| formula | symmetry | functional | remark | magnetic moment [μB/formula unit] |
|---|---|---|---|---|
| niobium telluride (Nb$_2$Te) | P4/nmm, #129 | r2SCAN meta-GGA | the magnetic order is undecided | 0.07 |
| SrAl$_2$O(BO$_3$)$_2$ | P6$_3$22, #182 | r2SCAN meta-GGA | - | 0.00 |
| strontium nickel platinum oxide (Sr$_2$NiPtO$_6$) | Cm, #8 | r2SCAN+U | - | 0.00 |
| lanthanum yttrium aluminum oxide (La$_3$Y$_2$Al$_3$O$_{12}$) | Ia$\bar{3}$d, #230 | r2SCAN meta-GGA | - | 0.00 |
| RbInSb2 | I-42d | r2SCAN+rVV10 | - | 0.00 |
| palladium phosphide (PdP$_4$) | P2$_1$/c, #14 | r2SCAN meta-GGA | - | 0.00 |
| Mg$_4$CoSTe$_4$ | I$\bar{4}$, #82 | HSE06 hybrid DFT | another spin order may be lower | 3.0 |
| BaTiN2 | Cmce | r2SCAN+rVV10 | - | 0.00 |
| fluorosilane (SiH$_3$F) | P2$_1$/c, #14 | r2SCAN+D4 | - | 0.00 |
| Ni-Al compound Ni$_3$Al$_4$ | P4/mmm, #123 | r2SCAN meta-GGA | - | 0.00 |
| barium strontium beryllium oxide (Ba$_2$Sr$_2$BeO$_5$) | P2$_1$/m, #11 | r2SCAN meta-GGA | - | 0.00 |
| Tm6PtSi2 | P-62m | r2SCAN meta-GGA | 4f moments left out | 2.49 |
| TiRhCoSn | F-43m | r2SCAN meta-GGA | not the ground state | 2.0 |
| K$_2$NbO$_3$F | I4mm, #107 | r2SCAN+rVV10 | - | 0.00 |
| cesium magnesium iodide (Cs$_3$MgI$_5$) | I4/mcm, #140 | r2SCAN+rVV10 | - | 0.00 |
| Co-Ni-Cu-Ru compound Co$_4$Ni$_4$Cu$_5$Ru | Pm, #6 | HSE06 hybrid DFT | another spin order may be lower | 11.34 |